Computed values

* TlHfSe2 [P-3m1]: G0W0@r2SCAN G0W0 band narrowing at the Fermi level (r2SCAN starting point) 0.00 %, occupied band width W_occ (G0W0 starting from r²SCAN) 8.83 eV, G_0W_0(r²SCAN) QP spectral weight Z at the Fermi energy 0.697